[r²SCAN+rVV10] PrB6(111) [Pm-3m]/Fe3O4(111) [Fd-3m] junction: work per unit area to separate the interface into two free surfaces = 2.11 J/m2, shortest interatomic distance across the interface = 2.05 angstrom, V_CPD = 0.396 eV
[r²SCAN+rVV10] P-6m2 NbN(10-10) on Pm-3m MgAg(100): work per unit area to separate the interface into two free surfaces = 2.02 J/m2, shortest interatomic distance across the interface = 2.11 angstrom, V_CPD = 2.02 eV
[r²SCAN+rVV10] Ni(111) on YOF(0001) (rhombohedral oxyfluoride structure) (remark: this method failed a lab check: a work of adhesion's change between two substrates): reversible work per unit area to separate the interface into two free surfaces = 0.570 J/m2, adhesion work (no more than twice the surface energy of the metal) = 0.569 J/m2, contact angle θ = 140 degrees
[r²SCAN+rVV10] Pmc21 AlGaN2(110) [wurtzite (10-10)] on P63/mmc MoTe2(0001), fit 2: work per unit area to separate the interface into two free surfaces = 0.492 J/m2, shortest interatomic distance across the interface = 3.14 angstrom, interface dipole potential = 0.272 eV
[r²SCAN+rVV10] Pd7Se4(100) [P2_12_12]/Ti3Ge(100) [I-4] junction: work per unit area to separate the interface into two free surfaces = 4.16 J/m2, shortest interatomic distance across the interface = 2.50 angstrom
[r²SCAN+rVV10] AgAlS2(101) [I-42d]/LaCuO2(01-12) [R-3m] junction: work per unit area to separate the interface into two free surfaces = 1.37 J/m2, shortest interatomic distance across the interface = 1.76 angstrom, interface dipole potential = 2.13 eV
[r²SCAN+rVV10] TiW(100) [Fd-3m] [bcc (100)]/HfS2(0001) [P-3m1] junction (remark: this method failed a lab check: work of separation): work per unit area to separate the interface into two free surfaces = 2.02 J/m2
[r²SCAN+rVV10] Pd(111) on CaO(001) (rock salt structure) (remark: this method failed a lab check: a work of adhesion's change between two substrates): reversible work per unit area to separate the interface into two free surfaces = 1.20 J/m2, adhesion work (no more than twice the surface energy of the metal) = 1.20 J/m2, contact angle θ = 111 degrees
[r²SCAN+rVV10] C2/c GdNbO4(010) on R-3m Sb2Te3(0001): work per unit area to separate the interface into two free surfaces = 0.332 J/m2, shortest interatomic distance across the interface = 3.17 angstrom, interface dipole potential = 0.139 eV
[r²SCAN+rVV10] BaSiN2(010) [Cmce]/LaAlO3(110) [Pm-3m] junction: work per unit area to separate the interface into two free surfaces = 0.52 J/m2, shortest interatomic distance across the interface = 2.79 angstrom, interface dipole potential = -1.16 eV
[r²SCAN+rVV10] Cd(0001) on Na2O(111) (antifluorite structure) (remark: this method failed a lab check: a work of adhesion's change between two substrates): reversible work per unit area to separate the interface into two free surfaces = 0.51 J/m2, adhesion work (no more than twice the surface energy of the metal) = 0.51 J/m2, contact angle θ = 84 degrees
[r²SCAN+rVV10] ZrTe2(0001) [P-3m1]/SnF3(111) [Fm-3m] junction (remark: this method failed a lab check: work of separation): work per unit area to separate the interface into two free surfaces = 0.18 J/m2
[r²SCAN+rVV10] SnO2(101) [P4_2/mnm]/Si2N2O(010) [Cmc2_1] junction, fit 4: work per unit area to separate the interface into two free surfaces = 3.16 J/m2, shortest interatomic distance across the interface = 1.66 angstrom, interface dipole potential = -0.320 eV
[r²SCAN+rVV10] HoNiSb(110) [F-43m]/CuInSe2(101) [I-42d] junction: work per unit area to separate the interface into two free surfaces = 1.43 J/m2, shortest interatomic distance across the interface = 2.36 angstrom, interface dipole potential = -1.04 eV
[r²SCAN+rVV10] Fm-3m ZrN(100) on Im-3m Cr(100): work per unit area to separate the interface into two free surfaces = 1.80 J/m2, shortest interatomic distance across the interface = 2.17 angstrom, V_CPD = -1.60 eV
[r²SCAN+rVV10] P-3m1 MgCl2(0001) on P-6m2 InSe(0001), fit 2: work per unit area to separate the interface into two free surfaces = 0.175 J/m2, shortest interatomic distance across the interface = 3.54 angstrom, interface dipole potential = -0.0388 eV
[r²SCAN+rVV10] Fm-3m BaS(100) on P212121 BaGeO3(001): work per unit area to separate the interface into two free surfaces = 0.788 J/m2, shortest interatomic distance across the interface = 2.62 angstrom, interface dipole potential = 0.754 eV
[r²SCAN+rVV10] Bi2O2Te(103) [I4/mmm]/Li3As(10-10) [P6_3/mmc] junction: work per unit area to separate the interface into two free surfaces = 0.86 J/m2, shortest interatomic distance across the interface = 1.82 angstrom
[r²SCAN+rVV10] BeO(0001)A [P6_3mc]/LaCrO3(110) [Pnma] junction: work per unit area to separate the interface into two free surfaces = 2.86 J/m2, shortest interatomic distance across the interface = 1.51 angstrom, interface dipole potential = -0.66 eV
[r²SCAN+rVV10] TiAl3(001) [I4/mmm]/YSi(010) [Cmcm] junction, fit 4: work per unit area to separate the interface into two free surfaces = 2.05 J/m2, shortest interatomic distance across the interface = 2.62 angstrom, V_CPD = 1.84 eV
[r²SCAN+rVV10] I41/amd Sn(101) on Fm-3m Rh2P(111): work per unit area to separate the interface into two free surfaces = 2.32 J/m2, shortest interatomic distance across the interface = 2.67 angstrom, V_CPD = -0.615 eV
[r²SCAN+rVV10] WC(11-20) [P-6m2]/CaF2(111) [Fm-3m] junction (remark: this method failed a lab check: work of separation): work per unit area to separate the interface into two free surfaces = 0.641 J/m2
[r²SCAN+rVV10] Ni(111) [Fm-3m]/NiAl(111) [Pm-3m] junction, fit 3: work per unit area to separate the interface into two free surfaces = 3.85 J/m2, shortest interatomic distance across the interface = 2.34 angstrom, V_CPD = 0.768 eV
[r²SCAN+rVV10] PdGa(110) [P2_13]/Ti3AlN(110) [Pm-3m] junction: work per unit area to separate the interface into two free surfaces = 4.28 J/m2, shortest interatomic distance across the interface = 2.52 angstrom, V_CPD = 1.33 eV